r2SCAN+rVV10 run on Tl(H2S)(SH) (space group P-1) finished: hole mass (at 9° from [111]) = 0.84 m_e, hole mass (at 22° from the normal to the bc plane) = 1.4 m_e, hole mass (at 17° from [11−1]) = 3.5 m_e
r2SCAN+rVV10 run on Ba2AuAt (space group R-3m) finished: resistivity times mean free path along worst axis = 343 ×10⁻¹⁶ Ω m²
DFT (r2SCAN) run on CuAlO(AsO4) (space group P21/c), calculated at 600 K finished: median free path (heat carriers) = 27 nm, median speed (heat carriers) = 2.7 km/s, median lifetime (heat carriers) = 8.8 ps
DFT (r2SCAN) run on Mo-Cr-Pt compound MoCrPt14 (space group P4/mmm) finished: formation energy = -0.19 eV/atom
r2SCAN+U run on nickel iron tantalum oxide (NiFeTa4O12) (space group Cmmm), calculated at 600 K finished: lattice thermal conductivity within one 100 nm grain (a) = 2.8 W/(m K), lattice thermal conductivity within one 100 nm grain (b) = 2.9 W/(m K), lattice thermal conductivity within one 100 nm grain (c) = 2.6 W/(m K)
hybrid DFT (HSE06) run on La3Ir0.5Nb0.5O7 (space group Cmcm), random alloy finished: calculated band gap = 1.56 eV
DFT (r2SCAN) run on NiIn2S4 (space group Imma) finished: elastic constant (C11) = 127 GPa, elastic constant (C12) = 40.0 GPa, elastic constant (C13) = 66.8 GPa, elastic constant (C22) = 144 GPa, elastic constant (C23) = 71.7 GPa, elastic constant (C33) = 109 GPa
r2SCAN+rVV10 run on strontium aluminum arsenide (SrAl2As2) (space group R-3m) finished: energy above hull = 47 meV/atom, cohesive energy = 3.93 eV/atom, density = 3.94 g/cm³
HSE06+D3 run on Ti8OsCu2Te (space group P-1) finished: density = 7.58 g/cm³
r2SCAN+rVV10 run on YF3(010) (Pnma) grown on RuAl(100) (Pm-3m) (remark: this method missed its lab check) finished: electronic permittivity of the film along the normal = 2.59
r2SCAN-L run on palladium silicide (Pd5Si2) (space group C2/c), at a pressure of 2 GPa finished: calculated band gap = 0.00 eV
G0W0+BSE run on PbFI, sheet, uniaxially strained in-plane by +2%, normal to a shortest lattice vector finished: binding energy of the lowest direct exciton = 0.725 eV, energy of the lowest bright exciton = 3.720 eV
r2SCAN with HSE06 band edges run on barium lanthanum indium oxide (BaLa2In2O7) (space group P42/mnm), Zr-for-La substitution, defect formation energy minimized over growth conditions finished: formation energy with Fermi level in mid gap = 1.12 eV
RS-DDH run on potassium tantalum sulfide (KTaS5) (space group P21/c), neutral interstitial S, 56-atom host supercell finished: calculated widest gap near the Fermi level = 2.528 eV, calculated gap between filled and empty levels = 2.528 eV
r2SCAN+rVV10 run on indium gallium tin sulfide (InGaSn2S5) (space group Cmc21) finished: gap slope with pressure = -144 meV/GPa, calculated gap slope with log volume = 4.23 eV, calculated least direct gap slope with log volume = 4.19 eV, hydrostatic bulk modulus = 29.3 GPa
r2SCAN+U run on V2O3F2 (space group P-1) finished: energy above hull = 45 meV/atom, density = 4.16 g/cm³